Computed values

Formula & Symmetry & System & Theory & Remark & Result \\
\hline
α-quartz GeO$_{2}$ & - & Ga interstitial migration, +1 charge state & HSE06 hybrid DFT & The lowest form's or the saddle's largest moves, in the smaller cell and then in HSE06, add up to over 0.8 Å, so HSE06's value is less sure & migration barrier along [0 0 1] 1.04 eV \\
Sc$_{2}$ZnSe & Cmcm & - & r2SCAN meta-GGA & - & electronic density of states at the Fermi level N(E$_{F}$) 0.64 per eV per atom \\
CsLi$_{2}$Sb & Pmmn & - & PET-OMat-S (machine-learned potential) & - & lowest zone-center optical phonon frequency (negative if imaginary) 27.50 1/cm \\
Fr$_{2}$AgScF$_{6}$ & Fm-3m & - & r2SCAN meta-GGA & - & non-SOC r2SCAN band gap 4.11 eV \\
LaSbO$_{4}$ & P2$_{1}$/c & at 600 K & r2SCAN meta-GGA & - & cubic force at classical thermal amplitudes (% of harmonic) 20; 4ph percentage of the scattering rate of heat-carrying modes 13; percentage contribution of tunneling to thermal conductivity 28 \\
Sc$_{4}$Ir$_{2}$In$_{5}$ & P2/m & - & r2SCAN meta-GGA & - & spectral reflectance R(λ) at 450 nm 48 %; spectral reflectance R(λ) at 550 nm 54 %; spectral reflectance R(λ) at 633 nm 57 %; spectral reflectance R(λ) at 650 nm 58 % \\
K$_{2}$UTiO$_{6}$ & Fm-3m & - & r2SCAN meta-GGA & - & K 3p electron count per atom (filled states) 5.9; occupied K 3p band center relative to the valence band maximum -11.26 eV; U 6d electron count per atom (filled states) 1.8; occupied U 6d band center relative to the valence band maximum -3.01 eV; U 5f electron count per atom (filled states) 2.5; occupied U 5f band center relative to the valence band maximum -1.96 eV \\
MgZrPtAg & F-43m & - & r2SCAN meta-GGA & - & average Bader charge of Mg 1.59 e; average Bader charge of Zr 1.69 e; average Bader charge of Pt -2.25 e; average Bader charge of Ag -1.03 e \\
PbSn$_{2}$ZnSe$_{2}$S$_{2}$ & Cm & - & HLE16 & - & directionally averaged hole effective mass (harmonic mean) 0.600 m0 \\
Co2Ni3 & I4/mmm & (101) surface, 9.7 Å film & r2SCAN meta-GGA & - & electronic DOS in a window of about ±0.2 eV centered on the Fermi energy 0.840 states/eV per atom; spin polarisation near the Fermi level -63.96 %; largest local magnetic moment (spin contribution) 2.095 Bohr magnetons \\
Cr$_{2}$Ag$_{2}$SbS$_{6}$ & C2/m & - & SevenNet-l3i5 (machine-learned potential) & - & E$_{f}$ -0.42 eV per atom \\
LuY$_{3}$O$_{6}$ & C2 & v$_\text{O}$, site 4c at 0.14 0.38 0.26 & DD-RSH-CAM & - & (+2/+1) CTL above the VBM 3.96 eV; (+2/+1) CTL below the CBM 3.06 eV; (+1/0) CTL above the VBM 5.11 eV; (+1/0) CTL below the CBM 1.91 eV; (0/-1) CTL above the VBM 6.49 eV; (0/-1) CTL below the CBM 0.54 eV \\